{"compound": "half-Heusler ScPtSb", "method": "DFT (PBEsol)", "cell volume V (Z = 4) [Å³]": 251.5, "volume per atom [Å³]": 20.96}
{"compound": "Al1 B1 Cu2 Se4", "space_group": "I-4", "method": "HSE06 hybrid DFT", "volume of the conventional unit cell (16 atoms) [Å³]": 310.4}